We ran r2SCAN+rVV10 on MnCr2Te4 [Fd-3m] and found that its elastic constant (C11) is 80.3 GPa, its elastic constant (C12) is 46.8 GPa and its elastic constant (C44) is 25.7 GPa.